Calculated properties

Experiment gives ScB2 (phase not stated) a band gap of 0 eV (metallic, no gap). orthorhombic scandium boride (ScB2) [#63] was studied in HSE06, where its theoretical band gap equals 0.00 eV.
Within PBEsol, tetragonal intermetallic FeRhNi2(100) [#139] (d_slab = 3.6 Å) is found to have a theoretical band gap of 0.00 eV.
Within HSE06, Ag3AuIn2Ga2Te8 [P-4] is found to have a theoretical band gap of 0.88 eV.
Within PBEsol, orthorhombic intermetallic Nb5Pb [#65] (under biaxial strain of +1% in the (010) plane, other dimensions fixed) is found to have a theoretical band gap of 0.00 eV.
Within HISS, monoclinic C10H10Br4 [#14] is found to have a theoretical band gap of 4.24 eV.
Within HISS, hexagonal Ca2NCl(11-20) [#194] (d_slab = 3.6 Å) is found to have a theoretical band gap of 2.21 eV.
Within HSE06, triclinic K2TaI2Br4 [#2] is found to have a theoretical band gap of 1.22 eV.
Within HSE06, rhombohedral intermetallic ScHf2Zr4(11-20) [#166] (d_slab = 6.4 Å) is found to have a theoretical band gap of 0.00 eV.
Within HSE06, tetragonal silver titanium selenide (Ag4TiSe4) [#121] is found to have a theoretical band gap of 2.08 eV.
The (110) surface of Ti2Ru3Ni2Al3 [C2/m] (8.0 Å film) was studied in PBEsol, where its theoretical band gap equals 0.00 eV.
Within r2SCAN+rVV10, Na2TlLaCl6 [R3] is found to have a theoretical band gap of 4.29 eV.
Within DD-r2SCANH, TiSiO4 [I-4] is found to have a theoretical band gap of 8.44 eV.
Within r2SCAN0, tetragonal Ba2GeO4 [#139] is found to have a theoretical band gap of 5.53 eV.
Within r2SCAN, hexagonal protactinium nickel hydride (PaNi2H6) [#191] is found to have a theoretical band gap of 0.00 eV.
Within r2SCAN, rhombohedral barium strontium indium selenide (Ba3Sr2In2Se6) [#166] is found to have a theoretical band gap of 1.04 eV.
trigonal Cs3Ge2Br9 [#156] was studied in HSE06, where its theoretical band gap equals 1.17 eV.